[the Boltzmann equation for a metal (r2SCAN, scaled by Ziman's formula, with PBEsol's spin-orbit correction)] rhombohedral Ta5W2 intermetallic (space group R-3m): phonon-limited resistivity at 77 K from the Ziman formula (r2SCAN, including any spin-orbit correction) = 2.65 μΩ·cm
[HSE06+SOC] orthorhombic digallium tritelluride (space group Imm2): intrinsic Seebeck coefficient at 600 K with DOS scattering = -336 μV/K, intrinsic Seebeck coefficient at 900 K with DOS scattering = -180 μV/K
[HSE06+SOC] tetragonal CuGa3P2Se2 (space group P-4m2), hole carriers: largest ratio of power factor to scattering time at 300 K with a thermopower of at least 100 μV/K in magnitude = 12 ×10¹⁰ W/(m K² s)
[r2SCAN] monoclinic MnBPb (space group P21/m), UUDD spin arrangement: magnetic moment per atom = 0.00 μB/atom
[HSE06] monoclinic lithium tin selenide Li2SnSe3 (space group Cc), Sb_{Sn}: (+1/0) CTL above the VBM = 1.22 eV, donor ionization energy (+1/0) = 0.99 eV, acceptor ionization energy (0/−1) = 1.64 eV, (0/−1) CTL below the CBM = 0.57 eV
[r2SCAN+rVV10] CoNb2S6 (space group P-1): vib. free energy (50 K) = 46 meV/atom, vib. free energy (100 K) = 44 meV/atom, vib. free energy (200 K) = 32 meV/atom, vib. free energy (298 K) = 11 meV/atom, vib. free energy (600 K) = -95 meV/atom, vib. free energy (1000 K) = -294 meV/atom
[r2SCAN+rVV10 with HSE06 band edges] F-43m ZnTe(110) on Fm-3m ZrO2(110): valence band offset of ZnTe with respect to ZrO2 = 2.58 eV, conduction band offset of ZnTe with respect to ZrO2 = -0.38 eV
[r2SCAN+rVV10] W(110) on LiCl(001) (rock salt structure) (remark: this method failed a lab check: a work of adhesion's change between two substrates): interface separation energy = 0.46 J/m2, min(W_sep, 2γ_metal) = 0.46 J/m2, wetting angle = 152 °
[r2SCAN+D3(BJ)] hexagonal SrHOI (space group P63mc): electron effective mass m* = 0.36 m0
[r2SCAN+rVV10] Fm-3m NbN(100) on P63/mmc Co(0001): work of separation per unit area = 2.64 J/m2, smallest cross-interface atomic separation = 2.49 Å, Φ(NbN) − Φ(Co) = -1.92 eV
[r2SCAN+U+rVV10] trigonal cesium scandium vanadium bromide CsScVBr6 (space group P312): ΔE_hull = 54 meV/atom, mass density = 3.61 g/cc
[HSE06+SOC] In0.1875Ga0.8125Sb/AlAs0.375Sb0.625 on GaSb(001): conduction band offset of AlAs0.375Sb0.625 with respect to In0.1875Ga0.8125Sb = 0.278 eV, valence band offset of In0.1875Ga0.8125Sb with respect to AlAs0.375Sb0.625 = 0.623 eV, calculated bandgap of In0.1875Ga0.8125Sb = 0.425 eV, calculated bandgap of AlAs0.375Sb0.625 = 1.326 eV
[r2SCAN] Ba5Ga2Ge (space group I4/mcm): ⟨V_Bader⟩(Ba) = 35.4 Å³, ⟨V_Bader⟩(Ga) = 40.3 Å³, ⟨V_Bader⟩(Ge) = 54.6 Å³
[r2SCAN] orthorhombic tantalum gold nitride Ta3AuN (space group Cmcm): Drude plasma frequency = 2.94 eV, square root of the mean-square Fermi velocity = 3.45 ×10⁵ m/s, bulk resistivity × electron mean free path = 21.1 ×10⁻¹⁶ Ω m², minimum plasma frequency = 2.64 eV, maximum plasma energy ħω_p = 3.30 eV, product of resistivity and electron mean free path along the most favourable axis = 17.5 ×10⁻¹⁶ Ω m²
[r2SCAN] orthorhombic nickel gallium silicide Ni4GaSi (space group Pmc21): real part of the dielectric constant at a wavelength of 633 nm = -6.2, optical dielectric constant (imaginary part, 633 nm) = 17
[r2SCAN] rhombohedral Sn2GeSi3N8 (space group R3m), Bi_{Sn} (4-fold site), 1 of 4 replaced: substitutional energy = 3.25 eV
[r2SCAN] monoclinic rubidium rhodium uranium sulfide Rb2Rh2US6 (space group C2/m): E_form = -1.21 eV/atom
[r2SCAN+U] trigonal BaCrAsO6 (space group P312): Weiss constant θ = -7.8 K
[r2SCAN+rVV10] LaAsTe (001) (Pnma) on K2HgO2 (001) (I4/mmm), lattice match 2: work of separation per unit area = 0.614 J/m2, smallest cross-interface atomic separation = 2.36 Å, interface dipole barrier = 3.28 eV
[r2SCAN] orthorhombic Zn2GeAs4 (space group Pnma): one-dimensional r.m.s. amplitude of vibration of zinc atoms at 0 K = 0.049 Å, one-dimensional r.m.s. amplitude of vibration of germanium atoms at 0 K = 0.041 Å, one-dimensional r.m.s. amplitude of vibration of arsenic atoms at 0 K = 0.042 Å
[r2SCAN+U] monoclinic lanthanum zinc manganese oxide La2ZnMnO6 (space group C2/m): shear modulus G = 48.3 GPa, elastic modulus = 133 GPa, Poisson's ratio σ = 0.37, mass density = 6.94 g/cc, K = 171 GPa, universal anisotropy index A^U = 5.8
[r2SCAN] orthorhombic barium magnesium zinc oxide BaMgZnO3 (space group Cmcm): average Bader charge of Ba = 1.52 e, average Bader charge of Mg = 1.73 e, average Bader charge of Zn = 1.26 e, average Bader charge of O = -1.50 e
[LDA] trigonal TaNbW4 intermetallic (space group P-3m1), (11-20) slab, thickness t = 9.0 Å: D(E) averaged from about 0.2 eV below to about 0.2 eV above EF = 0.727 states/eV per atom
[r2SCAN] tetragonal LaAg2Ga2 intermetallic (space group P4/nmm): ε2^inter(0.5 eV) = 64, ε2^inter(0.75 eV) = 39, ε2^inter(1 eV) = 27, ε2^inter(1.25 eV) = 23, ε2^inter(1.5 eV) = 21, ε2^inter(2 eV) = 13
[r2SCAN+rVV10] C11H15N3O5 (space group P21): ⟨V_Bader⟩(C) = 7.6 Å³, ⟨V_Bader⟩(H) = 6.1 Å³, ⟨V_Bader⟩(O) = 14.8 Å³, ⟨V_Bader⟩(N) = 13.0 Å³
[r2SCAN] orthorhombic lanthanum rhodium germanide La2Rh4Ge3 (space group Cmce): C_abs/V of a small sphere in water (400–700 nm) = 14 μm²/μm³, C_abs/V of a small sphere in water (700–1350 nm) = 5.4 μm²/μm³
[r2SCAN+SOC] orthorhombic Ag2Te2O7 (space group Imma) (remark: The undoped crystal's own electrons and holes change the coefficient by 10 μV/K or more up to 10²¹ per cm³ at 300 K, up to 10²¹ at 600 K and up to 10²¹ at 900 K, and the second set's often at heavier doping and lower temperature too. Those values, of which some even have their sign reversed, hang on the overlap, and on giving electrons and holes the same relaxation time. r2SCAN can close a real gap. HSE06 gives these bands a gap of 0.65 eV; The holes are so heavy that they may hop rather than move in bands, which the calculation assumes): intrinsic σ/τ along c at 300 K = 4.7 ×10¹⁸ per Ω m s, intrinsic σ/τ along c at 600 K = 9.6 ×10¹⁸ per Ω m s, intrinsic σ/τ along c at 900 K = 15 ×10¹⁸ per Ω m s
[r2SCAN] cubic molybdenum platinum nitride Mo3PtN (space group Pm-3m): dip position in the reflection spectrum = 610 nm, R at the reflectance dip = 53 %
[vdW-DF-cx] Fe5Sn2Si (space group Cmmm) (remark: not the ground state): D(E) averaged from about 0.4 eV below to about 0.4 eV above EF = 1.038 states/eV per atom, spin polarization around the Fermi energy = 14.10 %, maximum site-projected spin moment = 2.492 μB
[r2SCAN] SrPd4In8 (space group I4/mmm): calculated bandgap energy = 0.00 eV
[r2SCAN] rhombohedral CaPu(BO3)2 (space group R-3): on-site magnetic moment m_Pu = 3.61 μB
[r2SCAN] tetragonal barium cobalt rhodium arsenide BaCoRhAs2 (space group I-4m2): mean-field critical temperature = 540 K, energy span of the magnon dispersion = 268 meV, maximum magnon velocity v_max = 78 km/s